DFT results

Task: estimate the the RPA on the rivals' mixture (on r2SCAN's orbitals) result for the Hf-Pt-Al compound HfPt4Al in P4/mmm.
Answer: energy above the mixture of competing phases (RPA) 45 meV atom⁻¹